Computed values

When KCN (NaCl type, Fm-3m) is measured, the Debye temperature is 123 K (from elastic constants). Within r²SCAN, KCN in R3m is found to have a bulk-to-shear modulus ratio of 2.93, a longitudinal wave velocity of 4.00 km s⁻¹, a shear sound velocity of 1.94 km s⁻¹, an average sound speed v_avg of 2.18 km s⁻¹, a θ_Debye of 242 K and a glass limit of κ_lat of 0.61 W/mK. Within r²SCAN, BaFeN3 in C2/m is found to have a bulk-to-shear modulus ratio of 3.25, a longitudinal wave velocity of 3.97 km s⁻¹, a shear sound velocity of 1.85 km s⁻¹, an average sound speed v_avg of 2.09 km s⁻¹, a θ_Debye of 234 K and a glass limit of κ_lat of 0.60 W/mK.